Simulation summary

According to r²SCAN+rVV10, monoclinic HfVSe4 (P2/m) has a net magnetization of 0.095 T and a spin polarization P at the Fermi energy of 57 %. According to DFT-r2SCAN, tetragonal BiPdIrO6 (P42nm) has a net magnetization of 0.14 T and a spin polarization P at the Fermi energy of -10 %. According to DFT-r2SCAN, monoclinic Ba8Pd2Ag (C2/m) has a net magnetization of 0.015 T and a spin polarization P at the Fermi energy of 3 %. At the DFT-r2SCAN level, cubic CoPt7 (Fm-3m) shows a net magnetization of 0.46 T and a spin polarization P at the Fermi energy of -16 %. According to r²SCAN+rVV10, monoclinic Mn2Te3Se (Pm) has a net magnetization of 0.49 T and a spin polarization P at the Fermi energy of 65 %. At the r²SCAN+rVV10 level, Ba3CeVS6 (R-3c) shows a net magnetization of 0.12 T. At the DFT-r2SCAN level, tetragonal Co3Ru (I4/mmm) shows a net magnetization of 1.74 T and a spin polarization P at the Fermi energy of -34 %. According to DFT-r2SCAN, cubic Y12Ni6Pb (Im-3) has a net magnetization of 0.045 T and a spin polarization P at the Fermi energy of -15 %. According to r²SCAN+rVV10, TiMoTe3F (P3m1) has a net magnetization of 0.086 T. According to DFT-r2SCAN, tetragonal La9In2Al (P4/mmm) has a net magnetization of 0.058 T and a spin polarization P at the Fermi energy of 14 %. According to r²SCAN+U, triclinic Li4FeP6O18 (P1) has a net magnetization of 0.13 T. At the DFT-r2SCAN level, EuLuF5 (C2/c) shows a net magnetization of 0.88 T. At the r²SCAN+U+rVV10 level, C12H14MnN4O14 (P-1) shows a net magnetization of 0.14 T. According to r²SCAN+U, Rb3La3NpO8 (R-3m) has a net magnetization of 0.11 T. According to DFT-r2SCAN, tetragonal MnAgZn6 (P4/mmm) has a net magnetization of 0.35 T and a spin polarization P at the Fermi energy of -27 %. According to r²SCAN+U+rVV10, triclinic MnC6O6N2H6S2F6 (P-1) has a net magnetization of 0.17 T. According to r²SCAN+U, monoclinic Na3Y2CrO6 (C2/m) has a net magnetization of 0.23 T. At the r²SCAN+U level, LiMnF4 (P21/c) shows a net magnetization of 0.71 T. According to r²SCAN+rVV10, Rb3MgNp3S8 (C2/m) has a net magnetization of 0.27 T and a spin polarization P at the Fermi energy of 100 %. According to DFT-r2SCAN, tetragonal CrIr8 (I4/mmm) has a net magnetization of 0.043 T and a spin polarization P at the Fermi energy of 15 %. According to r²SCAN+U+rVV10, monoclinic Ag2VBr6 (C2/c) has a net magnetization of 0.040 T. According to DFT-r2SCAN, tetragonal V5Mn4Rh (P4/mmm) has a net magnetization of 0.033 T and a spin polarization P at the Fermi energy of -2 %. According to DFT-r2SCAN, orthorhombic Ba8MgGa2 (Imm2) has a net magnetization of 0.052 T and a spin polarization P at the Fermi energy of 51 %. According to r²SCAN+U, tetragonal Co3(AsO4)2 (I-4) has a net magnetization of 0.079 T.